r2SCAN predicts that Cu3Se3TaTe [R3m, #160] has a dimensionless Fröhlich coupling strength for electrons of 0.126, an electron polaron binding energy of 3.5 meV, a polaronic electron mass of 1.1 m_e, a Fröhlich α (holes) of 0.091, a hole-polaron binding energy Eb of 2.6 meV and a hole polaron effective mass of 0.63 m_e.

r2SCAN gives KNd2NbO6 [C2/m] a dimensionless Fröhlich coupling strength for electrons of 3.72, an electron polaron binding energy of 245 meV, a polaronic electron mass of 4.5 m_e, a Fröhlich α (holes) of 4.25, a hole-polaron binding energy Eb of 280 meV and an average LO phonon energy of 63 meV.

r2SCAN predicts that CaF8HfLi2 [I-4, #82] has a dimensionless Fröhlich coupling strength for electrons of 27.0, a Fröhlich α (holes) of 15.6 and an average LO phonon energy of 59 meV.

r2SCAN+rVV10 and r2SCAN predicts that As3Cd2Ge2P [C2, #5] has a dimensionless Fröhlich coupling strength for electrons of 0.052, an electron polaron binding energy of 1.5 meV, a polaronic electron mass of 0.042 m_e, a Fröhlich α (holes) of 0.103, a hole-polaron binding energy Eb of 3.0 meV and an average LO phonon energy of 29 meV.

r2SCAN predicts that Ga2Si2O7 [P21/c] has a dimensionless Fröhlich coupling strength for electrons of 1.84, an electron polaron binding energy of 141 meV, a polaronic electron mass of 0.58 m_e and an average LO phonon energy of 75 meV.

r2SCAN predicts that GaIn3O6 [Ia-3, #206] has a dimensionless Fröhlich coupling strength for electrons of 0.924, an electron polaron binding energy of 66 meV, a polaronic electron mass of 0.25 m_e and an average LO phonon energy of 71 meV.

r2SCAN predicts that H2O10U3 [P-1, #2] has a dimensionless Fröhlich coupling strength for electrons of 8.68, a Fröhlich α (holes) of 4.88, a hole-polaron binding energy Eb of 340 meV and an average LO phonon energy of 65 meV.

r2SCAN gives AgBO2 (silver metaborate) [C2/m, #12] a dimensionless Fröhlich coupling strength for electrons of 2.25, an electron polaron binding energy of 113 meV, a polaronic electron mass of 1.1 m_e, a Fröhlich α (holes) of 3.77, a hole-polaron binding energy Eb of 195 meV and a hole polaron effective mass of 5.6 m_e.

r2SCAN gives irarsite (IrAsS) [P213] a dimensionless Fröhlich coupling strength for electrons of 0.208, an electron polaron binding energy of 7.0 meV, a polaronic electron mass of 0.65 m_e, a Fröhlich α (holes) of 0.203, a hole-polaron binding energy Eb of 6.9 meV and a hole polaron effective mass of 0.60 m_e.

r2SCAN gives Ag4CdGe2S7 [Cc, #9] a dimensionless Fröhlich coupling strength for electrons of 0.525, an electron polaron binding energy of 13 meV, a polaronic electron mass of 0.19 m_e, a Fröhlich α (holes) of 1.54, a hole-polaron binding energy Eb of 40 meV and a hole polaron effective mass of 1.8 m_e.

r2SCAN gives Na5Sm4Si4O16F [I-4] a dimensionless Fröhlich coupling strength for electrons of 2.96, an electron polaron binding energy of 167 meV, a polaronic electron mass of 0.96 m_e, a Fröhlich α (holes) of 12.0 and an average LO phonon energy of 54 meV.

r2SCAN predicts that GeO6S2 [P21/c, #14] has a dimensionless Fröhlich coupling strength for electrons of 2.06, an electron polaron binding energy of 162 meV, a polaronic electron mass of 0.96 m_e, a Fröhlich α (holes) of 7.33 and an average LO phonon energy of 77 meV.

r2SCAN predicts that HfMg2O4 [C2/m, #12] has a dimensionless Fröhlich coupling strength for electrons of 2.45, an electron polaron binding energy of 181 meV, a polaronic electron mass of 0.93 m_e, a Fröhlich α (holes) of 3.70, a hole-polaron binding energy Eb of 275 meV and an average LO phonon energy of 71 meV.

r2SCAN+rVV10 and r2SCAN gives AlCaGaSe4 [P4/nbm, #125] a dimensionless Fröhlich coupling strength for electrons of 1.07, an electron polaron binding energy of 32 meV, a polaronic electron mass of 0.42 m_e, a Fröhlich α (holes) of 1.53, a hole-polaron binding energy Eb of 47 meV and a hole polaron effective mass of 0.93 m_e.

r2SCAN+rVV10 and r2SCAN predicts that PtRb2S2 [Immm, #71] has a dimensionless Fröhlich coupling strength for electrons of 2.28, an electron polaron binding energy of 43 meV, a polaronic electron mass of 1.3 m_e, a Fröhlich α (holes) of 2.77, a hole-polaron binding energy Eb of 54 meV and a hole polaron effective mass of 2.5 m_e.

r2SCAN predicts that low clinoenstatite magnesium metasilicate has a dimensionless Fröhlich coupling strength for electrons of 1.90, an electron polaron binding energy of 167 meV, a polaronic electron mass of 0.63 m_e, a Fröhlich α (holes) of 7.93 and an average LO phonon energy of 86 meV.